| crystal | symmetry | functional | result |
|---|---|---|---|
| C3GeSi10 | R3m | PBEsol | unit cell volume (hexagonal axes, 42 atoms) 656.3 Å³; volume per atom 15.63 Å³ |
| NbRu | P4/nmm, No. 129 | LAK | unit cell volume (Z = 2) 66.96 Å³ |
| Cu2ZnSiSe4 | Pmn21 | r2SCAN | unit cell volume (16 atoms) 338.3 Å³ |
| Hf3ZrTi2N6 | P4/mmm | PBEsol | unit cell volume 130.5 Å³; number of atoms in the cell 12 |
| GaO4Sb | P-421m, No. 113 | r²SCAN+rVV10 | unit cell volume 128.3 Å³; number of atoms in the cell 12 |
| C14H14N2O5 | P-1, No. 2 | r²SCAN+rVV10 | unit cell volume (70 atoms) 626.5 Å³ |
| MoW5 | Cmmm, No. 65 | EAM (force field) | unit cell volume (Z = 2) 190.5 Å³ |
| Pt2Mo-type MoNi2 | Immm, No. 71 | vdW-DF-C09 | unit cell volume 71.78 Å³; number of formula units Z 2 |
| Y2TeSe | P63/mmc | PET-MAD-S 1.6 (machine-learned potential) | unit cell volume 212.1 Å³; number of formula units Z 2 |
| Ca2CdO6S | R-3, No. 148 | SCAN+rVV10 | unit cell volume (hexagonal axes, 30 atoms) 332.6 Å³; volume per atom 11.09 Å³ |
| As2CuLaNi | I-4m2, No. 119 | r2SCAN | unit cell volume 180.7 Å³; number of formula units Z 2; volume per atom 18.07 Å³ |
| Al7CuMo2Ta | Cm, No. 8 | PBE | unit cell volume 334.7 Å³; number of formula units Z 2 |
| S2Se4Ta2W | P3m1, No. 156 | LDA | unit cell volume 181.6 Å³; number of formula units Z 1 |
| O6SeSnSr | P312, No. 149 | HSE06 | unit cell volume 122.6 Å³; number of atoms in the cell 9 |
| In2N4ScY | P3m1, No. 156 | MACE-MPA-0+D3(BJ) (machine-learned potential) | unit cell volume (8 atoms) 125.9 Å³ |
| CrFe2Rh | I4/mmm, No. 139 | MACE-MPA-0 (machine-learned potential) | unit cell volume 99.59 Å³; number of formula units Z 2 |
| CoNi2 | Immm, No. 71 | r2SCAN | unit cell volume 63.36 Å³; number of atoms in the cell 6 |
| LaAlTa2Se8 | C2 | r2SCAN | unit cell volume (Z = 2) 634.4 Å³ |
| Tm2Ti2O7 | Fd-3m | r2SCAN | unit cell volume (Z = 8) 997.9 Å³ |
| BiPbRh2Zr2 | P-4m2, No. 115 | r2SCAN | unit cell volume 131.8 Å³; number of formula units Z 1 |
| Al2CaO6Pb | P4/mmm, No. 123 | MACE-MPA-0 (machine-learned potential) | unit cell volume 110.4 Å³; number of formula units Z 1; volume per atom 11.04 Å³ |
| fluorite CdF2 | Fm-3m | r2SCAN | unit cell volume (12 atoms) 156.5 Å³ |
| Ga7InSe6Te2 | P3m1, No. 156 | rev-vdW-DF2 | unit cell volume 431.9 Å³; number of atoms in the cell 16; volume per atom 27.00 Å³ |
| Cd3MgSe3Te3Zn2 | Cm, No. 8 | PBEsol | unit cell volume (24 atoms) 689.3 Å³ |
| PSn | P-3m1, No. 164 | LDA | unit cell volume 93.80 Å³; number of formula units Z 2 |
| AgAsLiNa | F-43m, No. 216 | r2SCAN | unit cell volume 278.7 Å³; number of atoms in the cell 16; volume per atom 17.42 Å³ |
| PdCoSi2 | P4mm | PBE | unit cell volume (12 atoms) 155.1 Å³; volume per atom 12.92 Å³ |
| LiLuMo2O8 | I-4, No. 82 | r2SCAN | unit cell volume (24 atoms) 284.2 Å³; volume per atom 11.84 Å³ |
| ScTaO4 | Cmc21 | r2SCAN | unit cell volume (Z = 4) 304.8 Å³ |
| Co4Zn | P3m1, No. 156 | r2SCAN | unit cell volume 56.05 Å³; number of atoms in the cell 5; volume per atom 11.21 Å³ |
| ScNb2Zn6 | P6/mmm | PBEsol | unit cell volume 138.5 Å³; number of formula units Z 1 |
| AgCsSe4 | P212121, No. 19 | r²SCAN+rVV10 | unit cell volume 719.8 Å³; number of formula units Z 4 |